Compound & Space group & Method & Result & experiment \\
\hline
K2PdSe2 & Immm & r2SCAN meta-GGA & ρ 4.20 g/cc; energy relative to competing phases -54 meV atom⁻¹; cohesive energy of the solid 3.23 eV/atom & - \\
MnTaO$_3$F & Pc & r2SCAN+U & ρ 6.92 g/cc; energy relative to competing phases 27 meV atom⁻¹ & - \\
calcium iodate & P2$_1$/c & r2SCAN+rVV10 & ρ 4.71 g/cc; cohesive energy of the solid 3.61 eV/atom & Ca(IO3)2 (monoclinic, P21/c): density = 4.519 g/cm³ (288 K) \\
LiSiC & P$\bar{3}$m1 & r2SCAN+rVV10 & ρ 2.10 g/cc; energy relative to competing phases 118 meV atom⁻¹; cohesive energy of the solid 4.87 eV/atom; DOS at E$_F$ 0.03 per eV per atom & - \\
YCuSi & P63/mmc & r2SCAN meta-GGA & ρ 5.37 g/cc; energy relative to competing phases -66 meV atom⁻¹; cohesive energy of the solid 4.96 eV/atom; DOS at E$_F$ 0.41 per eV per atom & - \\
EuH2S2 & R-3m & r2SCAN+rVV10 & ρ 3.95 g/cc; energy relative to competing phases 203 meV atom⁻¹; cohesive energy of the solid 3.56 eV/atom & - \\
V$_2$O(PO$_4$) & I4$_1$/amd & r2SCAN+U & ρ 3.92 g/cc; energy relative to competing phases -40 meV atom⁻¹; DOS at E$_F$ 0.06 per eV per atom & - \\
manganese monoxide & I$\bar{4}$m2 & r2SCAN+U & ρ 4.46 g/cc; energy relative to competing phases -100 meV atom⁻¹ & MnO (Fm-3m): density = 5.39 g/cm³ (single crystal, 298 K) \\
KCu$_4$As & Cmcm & r2SCAN+rVV10 & ρ 6.06 g/cc; energy relative to competing phases 64 meV atom⁻¹; cohesive energy of the solid 3.55 eV/atom; DOS at E$_F$ 0.27 per eV per atom & - \\
Ba3Ga3Al2Si & P-6m2 & r2SCAN meta-GGA & ρ 4.48 g/cc; cohesive energy of the solid 3.40 eV/atom; DOS at E$_F$ 0.57 per eV per atom & - \\
Ta$_4$ReNi$_4$Os & P4/mmm & DFT (PBE) & ρ 15.33 g/cc; energy relative to competing phases 18 meV atom⁻¹; cohesive energy of the solid 7.13 eV/atom; DOS at E$_F$ 0.56 per eV per atom & - \\
Cs2NaSbF6 & P4/nmm & r2SCAN+rVV10 & ρ 4.56 g/cc; energy relative to competing phases 47 meV atom⁻¹; cohesive energy of the solid 3.94 eV/atom & - \\
K$_2$Pt$_4$Si & I$\bar{4}$m2 & r2SCAN meta-GGA & ρ 8.63 g/cc; cohesive energy of the solid 4.47 eV/atom; DOS at E$_F$ 0.24 per eV per atom & - \\
Tl$_6$PtI$_4$ & Im$\bar{3}$m & r2SCAN+rVV10 & ρ 7.25 g/cc; cohesive energy of the solid 2.79 eV/atom & - \\
TbRhP & P-6m2 & r2SCAN meta-GGA & ρ 8.72 g/cc; energy relative to competing phases 47 meV atom⁻¹; DOS at E$_F$ 0.53 per eV per atom & - \\
KTaS3 & Cmcm & r2SCAN+rVV10 & ρ 4.00 g/cc; cohesive energy of the solid 4.99 eV/atom & - \\